DFT results

With Boltzmann equation in r2SCAN, we obtain for orthorhombic Bi2MgCs4 (Pbca) (temperature: 300) a mean width of the phonons, as a share of their frequency, at 300 K by the Boltzmann equation in r2SCAN of 9.36 %.